Computed values

formula	space group	system	theory	remark	result
hexagonal La2O3	P-3m1	N on O's site next to Zr on La's site	r2SCAN	the host may rearrange around N_O(+2)	Eb for N_O (q = +2) + Zr_La (q = +1) -> (N_O–Zr_La) (q = +3) (energy cost of separating the pair) 0.57 eV
beta-Si3N4	P63/m	P on Si's site next to Ti on Si's site	r2SCAN	-	Eb for P_Si (q = +1) + Ti_Si (q = 0) -> (P_Si–Ti_Si) (q = +1) (energy cost of separating the pair) 0.19 eV; Eb for P_Si (q = +1) + Ti_Si (q = -1) -> (P_Si–Ti_Si) (q = 0) (energy cost of separating the pair) 0.95 eV; Eb for P_Si (q = -1) + Ti_Si (q = -1) -> (P_Si–Ti_Si) (q = -2) (energy cost of separating the pair) 0.20 eV
o-HfO2	Pca21	vacancy–F complex (V_Hf–F_O)	HSE06	F_O–v_Hf can rearrange into a lower defect; v_Hf can rearrange into a lower defect	Eb for F_O (q = +1) + V_Hf (q = -2) -> (F_O–V_Hf) (q = -1) (energy cost of separating the pair) 1.20 eV
α-Al2O3	R-3c	Ca on Al's site next to interstitial Cu	r2SCAN	-	Eb for Ca_Al (q = 0) + Cu_i (q = +2) -> (Ca_Al–Cu_i) (q = +2) (energy cost of separating the pair) 1.44 eV; Eb for Ca_Al (q = -1) + Cu_i (q = +2) -> (Ca_Al–Cu_i) (q = +1) (energy cost of separating the pair) 1.02 eV; Eb for Ca_Al (q = -1) + Cu_i (q = +1) -> (Ca_Al–Cu_i) (q = 0) (energy cost of separating the pair) 0.72 eV
c-Si	-	Te–N complex (Te_Si–N_Si)	HSE06	-	Eb for N_Si (q = 0) + Te_Si (q = +1) -> (N_Si–Te_Si) (q = +1) (energy cost of separating the pair) 2.49 eV
β-Ga2O3	-	H–Be complex (H_i–Be_Ga)	HSE06	-	Eb for Be_Ga (q = 0) + H_i (q = +1) -> (Be_Ga–H_i) (q = +1) (energy cost of separating the pair) 0.33 eV; Eb for Be_Ga (q = -1) + H_i (q = +1) -> (Be_Ga–H_i) (q = 0) (energy cost of separating the pair) 0.97 eV
monoclinic ZrO2	P21/c	Ca on Zr's site next to Ga on Zr's site	HSE06	the host may rearrange around Ca_Zr–Ga_Zr(+1); a lower state of Ca_Zr–Ga_Zr(+1) may be missing; the host may rearrange around Ca_Zr(0); the host may rearrange around Ga_Zr(+1); a level of Ca_Zr–Ga_Zr may be missing	Eb for Ca_Zr (q = 0) + Ga_Zr (q = +1) -> (Ca_Zr–Ga_Zr) (q = +1) (energy cost of separating the pair) 1.20 eV
wurtzite GaN	P63mc	Ca on Ga's site next to Sc on Ga's site	HSE06	-	Eb for p-type limit, EF = Ev (energy cost of separating the pair) 0.04 eV; Eb for EF = Ev + Eg/2 (energy cost of separating the pair) 0.02 eV; Eb for n-type limit, EF = Ec (energy cost of separating the pair) 0.02 eV; Eb for neutral pair from neutral constituents (energy cost of separating the pair) 0.01 eV
bixbyite In2O3	Ia-3	F on O's site next to F on O's site	r2SCAN	-	Eb for F_O (q = +1) + F_O (q = +1) -> (F_O–F_O) (q = +2) (energy cost of separating the pair) -0.34 eV
argutite (GeO2)	-	N–Ga complex (N_O–Ga_Ge)	HSE06	-	Eb for Ga_Ge (q = -1) + N_O (q = 0) -> (Ga_Ge–N_O) (q = -1) (energy cost of separating the pair) -0.17 eV; Eb for Ga_Ge (q = -1) + N_O (q = -1) -> (Ga_Ge–N_O) (q = -2) (energy cost of separating the pair) -0.84 eV
quartz (SiO2)	P3221	Cu–Hf complex (Cu_i–Hf_Si)	HSE06	-	Eb for Hf_Si (q = 0) + Cu_i (q = +2) -> (Hf_Si–Cu_i) (q = +2) (energy cost of separating the pair) 0.36 eV; Eb for Hf_Si (q = 0) + Cu_i (q = +1) -> (Hf_Si–Cu_i) (q = +1) (energy cost of separating the pair) 0.31 eV
MgO	Fm-3m	vacancy–vacancy complex (V_Mg–V_Mg)	HSE06	the host may rearrange around v_Mg–v_Mg(+1); a lower state of v_Mg–v_Mg(+1) may be missing	Eb for V_Mg (q = 0) + V_Mg (q = +1) -> (V_Mg–V_Mg) (q = +1) (energy cost of separating the pair) 1.27 eV
alpha-SnO	P4/nmm	vacancy–Na complex (V_Sn–Na_Sn)	r2SCAN	-	Eb for Na_Sn (q = -1) + V_Sn (q = -2) -> (Na_Sn–V_Sn) (q = -3) (energy cost of separating the pair) -0.19 eV
zinc-blende Si0.5Ge0.5	-	P–P complex (P_Si–P_Si), compositionally ordered alloy	HSE06	P_Si–P_Si can rearrange into a lower defect; P_Si(+1) can rearrange into a lower defect	Eb for P_Si (q = +1) + P_Si (q = +1) + e⁻ -> (P_Si–P_Si) (q = +1) (energy cost of separating the pair) -0.11 eV
wurtzite AlN	P63mc	N–Ge complex (N_i–Ge_Al)	HSE06	the host may rearrange around Ge_Al–N_i(-4); Ge_Al–N_i(-4) may not be converged	Eb for Ge_Al (q = -1) + N_i (q = -3) -> (Ge_Al–N_i) (q = -4) (energy cost of separating the pair) 0.54 eV
CaF2	Fm-3m	vacancy–vacancy complex (V_F–V_Ca)	PBE0	the host may rearrange around v_Ca–v_F(+1); the host may rearrange around v_Ca(0)	Eb for V_Ca (q = 0) + V_F (q = +1) -> (V_Ca–V_F) (q = +1) (energy cost of separating the pair) 0.61 eV
4H-SiC	-	vacancy–Mg complex (V_Si–Mg_Si)	r2SCAN	Mg_Si–v_Si(-4) may not be converged; Mg_Si–v_Si can rearrange into a lower defect; v_Si can rearrange into a lower defect	Eb for Mg_Si (q = -2) + V_Si (q = -2) -> (Mg_Si–V_Si) (q = -4) (energy cost of separating the pair) -1.64 eV
rutile TiO2	P42/mnm	vacancy of O next to interstitial H	HSE06	sensitive to the host's soft mode; the atom fills the vacancy	Eb for Fermi level at the host's own trapped electron's level (energy cost of separating the pair) 0.80 eV; Eb for neutral pair from neutral constituents (energy cost of separating the pair) 0.80 eV
zinc-blende GaAs	F-43m	Se on As's site next to a vacancy of Ga	HSE06	v_Ga can rearrange into a lower defect	Eb for p-type limit, EF = Ev (energy cost of separating the pair) 0.69 eV; Eb for EF = Ev + Eg/2 (energy cost of separating the pair) 1.37 eV; Eb for n-type limit, EF = Ec (energy cost of separating the pair) 1.39 eV; Eb for neutral pair from neutral constituents (energy cost of separating the pair) 2.03 eV
diamond-cubic Ge	-	In–B complex (In_Ge–B_Ge)	r2SCAN	-	Eb for B_Ge (q = -1) + In_Ge (q = -1) -> (B_Ge–In_Ge) (q = -2) (energy cost of separating the pair) -0.13 eV
zircon-type HfSiO4	-	N–B complex (N_O–B_Si)	r2SCAN	B_Si–N_O(+4) has rearranged away from the named sites	Eb for B_Si (q = 0) + N_O (q = +4) -> (B_Si–N_O) (q = +4) (energy cost of separating the pair) 4.19 eV
wurtzite ZnO	P63mc	N on O's site next to interstitial Li	HSE06	N_O–Li_i(+4) may not be converged; the host may rearrange around N_O(+3)	Eb for p-type limit, EF = Ev (energy cost of separating the pair) -1.14 eV
zinc-blende CdTe	-	P–Ga complex (P_Te–Ga_Cd)	HSE06	-	Eb for Ga_Cd (q = +1) + P_Te (q = -1) -> (Ga_Cd–P_Te) (q = 0) (energy cost of separating the pair) 0.61 eV
HfZrO4	Pc	Sr on Hf's site next to Ta on Hf's site, an ordered alloy	PBE0	Sr_Hf–Ta_Hf(-6) can rearrange into a lower defect; some electrons of Sr_Hf–Ta_Hf(-6) may be the host's own; Sr_Hf–Ta_Hf(-6) may not be converged; some electrons of Ta_Hf(-4) may be the host's own	Eb for Sr_Hf (q = -2) + Ta_Hf (q = -4) -> (Sr_Hf–Ta_Hf) (q = -6) (energy cost of separating the pair) -0.72 eV